With r2SCAN, we obtain for Mn1 Mo1 V2 (P4/mmm) a Neel temperature of 1470 K, a mean field temperature of 2130 K, a Curie Weiss temperature of -2650 K, a magnon bandwidth of 792 meV and a fastest magnon speed of 180 km/s.
Calculations on cobalt metastannate (R3c) with r²SCAN+U yield a Neel temperature of 45 K, a mean field temperature of 62 K, a Curie Weiss temperature of -67 K, a magnon bandwidth of 11 meV and a fastest magnon speed of 3.8 km/s.
Calculations on In2 Ir1 O6 (P42/mnm) with r2SCAN yield a Neel temperature of 41 K, a mean field temperature of 97 K, a Curie Weiss temperature of -49 K, a magnon bandwidth of 61 meV and a fastest magnon speed of 31 km/s.
With r2SCAN, we obtain for Ac1 Cr1 O4 Sr1 (I4mm) a Neel temperature of 146 K, a mean field temperature of 352 K, a Curie Weiss temperature of -361 K, a magnon bandwidth of 62 meV and a fastest magnon speed of 26 km/s.